Task: estimate the r2SCAN+U shifted to the HSE06 gap result for Ni2Co3Te3O16 (Cm).
Answer: long-wavelength index of refraction 2.37, electronic contribution to the dielectric constant 5.61, refractive index n (λ = 589 nm) 2.77, Δn (long-wavelength limit) 0.285, birefringence at 589 nm 0.755 and lowest photon energy with direct absorption coefficient α_dir ≥ 1 μm⁻¹ 1.49 eV

Task: estimate the r2SCAN+rVV10 shifted to the HSE06 gap result for orthorhombic AlBa2SbTe5 (Cmc21).
Answer: long-wavelength index of refraction 3.07, electronic contribution to the dielectric constant 9.45, refractive index n (λ = 589 nm) 4.02, Δn (long-wavelength limit) 0.223, birefringence at 589 nm 0.699 and lowest photon energy with direct absorption coefficient α_dir ≥ 1 μm⁻¹ 1.97 eV

Q: What does r2SCAN+U+rVV10 shifted to the HSE06 gap give for trigonal Cl6NaPuV (P-31c)?
A: The long-wavelength index of refraction is 1.77, the electronic contribution to the dielectric constant is 3.12, the refractive index n (λ = 589 nm) is 1.80, the Δn (long-wavelength limit) is 0.066, the birefringence at 589 nm is 0.086 and the V-number is 22.

Task: estimate the r2SCAN+rVV10 shifted to the HSE06 gap result for tetragonal Ba2F2Po (I4/mmm).
Answer: long-wavelength index of refraction 2.17, electronic contribution to the dielectric constant 4.72, refractive index n (λ = 589 nm) 2.31, Δn (long-wavelength limit) 0.112, birefringence at 589 nm 0.169 and V-number 11